Computed values

r2SCAN meta-GGA gives Lu replacing Sc (Lu_Sc) in intermetallic BaScAu (space group P4/nmm) (1/8 substitution) an energy of substitution of -0.06 eV.
PET-MAD-S 1.6 (machine-learned potential) gives Ge replacing As (Ge_As) in tetragonal Cu₃AsS₄ (1/4 substitution) an energy of substitution of -1.21 eV.